Simulation summary

DFT-r2SCAN predicts that La2Ir3PdSb4 in P-4m2 has an average QTAIM atomic volume of La of 22.3 Å3, an average QTAIM atomic volume of Ir of 24.2 Å3, an average QTAIM atomic volume of Pd of 20.1 Å3 and an average QTAIM atomic volume of Sb of 21.1 Å3.